DFT-PBEsol run on rhombohedral antimony (Sb) (R-3m) finished: mean linear thermal expansion coefficient at 300 K = 10.88 10⁻⁶/K, mean Grüneisen parameter at 300 K = 1.014, heat capacity at constant pressure at 300 K = 24.80 J/(mol K), entropy at 298.15 K = 46.11 J/(mol K); vs experiment: linear thermal expansion coefficient 11 10⁻⁶/K (trigonal), Grüneisen parameter 0.86, heat capacity 25.23 J/(mol K) (trigonal), standard entropy 45.69 J/(mol K) (metal, 298 K)
DFT (LDA) run on cubic barium chloride (BaCl2) finished: lowest optical phonon at the zone centre (negative if imaginary) = 144.3 cm⁻¹, mean linear thermal expansion coefficient at 300 K = 18.69 10⁻⁶/K, mean Grüneisen parameter at 300 K = 1.647, heat capacity at constant pressure at 300 K = 74.16 J/(mol K), entropy at 298.15 K = 117.69 J/(mol K); vs experiment: BaCl2 (Pnma): heat capacity 75.14 J/(mol K), standard entropy 126 J/(mol K) (298.15 K)
DFT-PBEsol run on rock-salt rubidium iodide (RbI) (Fm-3m), at 2 GPa finished: heat capacity at constant pressure at 300 K = 50.54 J/(mol K), entropy at 298.15 K = 108.76 J/(mol K); vs experiment: RbI (B1, Fm-3m) at ambient pressure: heat capacity 52.5 J/(mol K) (298.15 K); RbI (Fm-3m) at ambient pressure: standard entropy 118.4 J/(mol K) (298 K)
DFT-PBEsol run on Na2LiRh3O6 (C2/m) finished: mean electronic relative permittivity = 6.937, mean linear thermal expansion coefficient at 300 K = 15.22 10⁻⁶/K, mean Grüneisen parameter at 300 K = 1.793, heat capacity at constant pressure at 300 K = 239.4 J/(mol K), entropy at 298.15 K = 216.1 J/(mol K), long-wavelength refractive index (mean over directions) = 2.634
PET-MAD, harmonic (on a structure that the potential relaxed and DFT didn't) run on AcNiSn₂ (Cmcm) finished: ratio of the lowest phonon gap's upper edge to its lower (1 if there is no gap) by a learned potential = 1.09, zero-point energy by a learned potential = 20.5 meV per atom, vibrational entropy at 298 K by a learned potential = 175.2 J/(mol K), harmonic heat capacity at 298 K by a learned potential = 97.2 J/(mol K)
PBEsol, quasi-harmonic to first order, at constant pressure, with the electrons' part, if any run on LaB₂C₂ (P4/mbm) finished: heat capacity at constant pressure at 300 K by PBEsol = 73.5 J/(mol K)
a learned potential, quasi-harmonic to first order, at constant pressure, on a structure that the potential relaxed and DFT didn't run on CsTi₂OTe₂ (P4/mmm) finished: heat capacity at constant pressure at 300 K by a learned potential = 139.2 J/(mol K)
PET-MAD, harmonic (on a structure that the potential relaxed and DFT didn't) run on Ba₂SeCl₂ (P-3m1) finished: ratio of the lowest phonon gap's upper edge to its lower (1 if there is no gap) by a learned potential = 1, zero-point energy by a learned potential = 20.7 meV per atom, vibrational entropy at 298 K by a learned potential = 217.0 J/(mol K), harmonic heat capacity at 298 K by a learned potential = 121.5 J/(mol K)
a learned potential, quasi-harmonic to first order, at constant pressure, on a structure that the potential relaxed and DFT didn't run on Nb5Ga3B (P63/mcm) finished: heat capacity at constant pressure at 300 K by a learned potential = 202.5 J/(mol K)
PET-OMat, anharmonic (SCPH), on a structure that the potential relaxed and DFT didn't run on AgPb3SbTe5 (R3m), temperature: 600 finished: vibrational free energy at 600 K by SCPH in a learned potential = -297.5 meV per atom, vibrational entropy at 600 K by SCPH in a learned potential = 724 J/(mol K)
DFT-PBEsol run on ordered Cd₀.₅Zn₀.₅S (P-4m2) finished: lowest optical phonon at the zone centre (negative if imaginary) = 66.61 cm⁻¹, mean linear thermal expansion coefficient at 300 K = 5.477 10⁻⁶/K, mean Grüneisen parameter at 300 K = 0.654, heat capacity at constant pressure at 300 K = 45.86 J/(mol K), entropy at 298.15 K = 65.94 J/(mol K)
PET-OMAD-S (machine-learned potential) run on Ba₂NBr (C2/m) finished: mean linear thermal expansion coefficient at 300 K = 14.33 10⁻⁶/K, mean Grüneisen parameter at 300 K = 1.158, heat capacity at constant pressure at 300 K = 97.76 J/(mol K), entropy at 298.15 K = 177.32 J/(mol K)
PET-OMAD-S (machine-learned potential) run on ScRh (R-3m) finished: mean linear thermal expansion coefficient at 300 K = 10.14 10⁻⁶/K, mean Grüneisen parameter at 300 K = 1.764, heat capacity at constant pressure at 300 K = 47.50 J/(mol K), entropy at 298.15 K = 62.88 J/(mol K)
PBEsol, quasi-harmonic to first order, at constant pressure, with the electrons' part, if any run on MgNiGa (Imma) finished: heat capacity at constant pressure at 300 K by PBEsol = 72.3 J/(mol K)
PET-OMat, quasi-harmonic to first order, at constant pressure, on a structure that the potential relaxed and DFT didn't run on LuNiB₄ (Cmmm) finished: heat capacity at constant pressure at 300 K by a learned potential = 103.2 J/(mol K)
DFT (LDA) run on B₄As₃N (P-43m) finished: mean linear thermal expansion coefficient at 300 K = 4.219 10⁻⁶/K, mean Grüneisen parameter at 300 K = 0.953, heat capacity at constant pressure at 300 K = 127.92 J/(mol K), entropy at 298.15 K = 104.80 J/(mol K)
DFT-PBEsol run on Ba3Sr (Fm-3m) finished: mean linear thermal expansion coefficient at 300 K = 19.95 10⁻⁶/K, mean Grüneisen parameter at 300 K = 0.789, heat capacity at constant pressure at 300 K = 104.56 J/(mol K), entropy at 298.15 K = 243.36 J/(mol K)
PET-MAD, harmonic (on a structure that the potential relaxed and DFT didn't) run on KCd₄As₃ (P4/mmm), element: K finished: ratio of the lowest phonon gap's upper edge to its lower (1 if there is no gap) by a learned potential = 1, zero-point energy by a learned potential = 18.8 meV per atom, vibrational entropy at 298 K by a learned potential = 375.2 J/(mol K), harmonic heat capacity at 298 K by a learned potential = 194.4 J/(mol K), mean frequency of K's vibrations by a learned potential = 71 cm⁻¹, root-mean-square displacement of K along one axis at 298 K by a learned potential = 0.211 Å
PBEsol, harmonic run on α-sodium aluminate (NaAlO2) finished: ratio of the lowest phonon gap's upper edge to its lower (1 if there is no gap) by PBEsol = 1, zero-point energy by PBEsol = 74.4 meV per atom, vibrational entropy at 298 K by PBEsol = 58.0 J/(mol K), harmonic heat capacity at 298 K by PBEsol = 72.8 J/(mol K); vs experiment: NaAlO2 (Pna21): standard entropy 70.4 J/(mol K) (298 K), heat capacity 73.3 J/(mol K) (298.15 K)
r2SCAN+U, harmonic run on Li₄WO₅ (I4) finished: ratio of the lowest phonon gap's upper edge to its lower (1 if there is no gap) by r2SCAN+U = 1.1, zero-point energy by r2SCAN+U = 73.1 meV per atom, vibrational entropy at 298 K by r2SCAN+U = 162 J/(mol K)
PET-OMAD-S (machine-learned potential) run on D022 NbPd₃ (I4/mmm) finished: entropy at 298.15 K = 136.92 J/(mol K)
r2SCAN, harmonic, at constant volume run on Na₂Li₃AuS₃ (C2/m), element: Au finished: harmonic heat capacity at 298 K by r2SCAN = 201.6 J/(mol K)
DFT-PBEsol run on ZnO (F-43m) finished: mean linear thermal expansion coefficient at 300 K = 3.451 10⁻⁶/K, mean Grüneisen parameter at 300 K = 0.534, heat capacity at constant pressure at 300 K = 40.26 J/(mol K), entropy at 298.15 K = 45.10 J/(mol K); vs experiment: ZnO (P63mc): linear thermal expansion coefficient 3 10⁻⁶/K (ceramic, 298 K, 0.5% porosity), Grüneisen parameter 0.64 (298 K); ZnO (wurtzite, P63mc): heat capacity 40.2 J/(mol K) (298 K); ZnO (zincite, P63mc): standard entropy 43.64 J/(mol K) (298 K)
DFT-PBEsol run on rock-salt ScAs (Fm-3m), at 10 GPa finished: mean linear thermal expansion coefficient at 300 K = 7.031 10⁻⁶/K, mean Grüneisen parameter at 300 K = 1.327, heat capacity at constant pressure at 300 K = 45.84 J/(mol K), entropy at 298.15 K = 53.52 J/(mol K)
PBEsol, quasi-harmonic to first order, at constant pressure, with the electrons' part, if any run on Ni3Ga4Al3 (Im-3m) finished: heat capacity at constant pressure at 300 K by PBEsol = 236 J/(mol K)
DFT (LDA) run on ordered K₂Se₀.₅S₀.₅ (P4/mmm) finished: mean linear thermal expansion coefficient at 300 K = 23.22 10⁻⁶/K, mean Grüneisen parameter at 300 K = 1.258, heat capacity at constant pressure at 300 K = 74.46 J/(mol K), entropy at 298.15 K = 121.53 J/(mol K)
a learned potential, harmonic, on a structure that the potential relaxed and DFT didn't run on La₃Au₃Sb₄ (I-43d), element: Sb finished: ratio of the lowest phonon gap's upper edge to its lower (1 if there is no gap) by a learned potential = 1.09, zero-point energy by a learned potential = 20.1 meV per atom, vibrational entropy at 298 K by a learned potential = 432 J/(mol K), mean frequency of Sb's vibrations by a learned potential = 120 cm⁻¹, root-mean-square displacement of Sb along one axis at 298 K by a learned potential = 0.079 Å
PET-OMAD, anharmonic (SCPH), on a structure that the potential relaxed and DFT didn't run on AgBiSn₃Te₅ (R3m), temperature: 600 finished: vibrational free energy at 600 K by SCPH in a learned potential = -268.5 meV per atom, vibrational entropy at 600 K by SCPH in a learned potential = 681 J/(mol K), temperature from which it is stable by SCPH in a learned potential = 0.0 K
DFT-PBEsol run on La2AsP (P4/mmm) finished: mean linear thermal expansion coefficient at 300 K = 9.460 10⁻⁶/K, mean Grüneisen parameter at 300 K = 1.477, heat capacity at constant pressure at 300 K = 96.60 J/(mol K), entropy at 298.15 K = 144.12 J/(mol K)
r2SCAN, harmonic run on monoclinic samarium niobate (SmNbO4) finished: ratio of the lowest phonon gap's upper edge to its lower (1 if there is no gap) by r2SCAN = 1.12, zero-point energy by r2SCAN = 66.4 meV per atom, vibrational entropy at 298 K by r2SCAN = 121.2 J/(mol K)
PET-OMAD-S (machine-learned potential) run on SrAuSb (P6₃/mmc) finished: entropy at 298.15 K = 142.74 J/(mol K)
PBEsol, harmonic run on NaTa(BO3)2 (R-3) finished: ratio of the lowest phonon gap's upper edge to its lower (1 if there is no gap) by PBEsol = 1.04, zero-point energy by PBEsol = 94.4 meV per atom, vibrational entropy at 298 K by PBEsol = 169 J/(mol K)